{"formula": "(CH6N3)(BF4)", "sg": "#160", "xc": "r2SCAN+rVV10", "formation energy from the elements [eV per atom]": -1.3}
{"formula": "Cs3 Mn1 O4", "sg": "#11", "xc": "r2SCAN+U", "formation energy from the elements [eV per atom]": -1.8}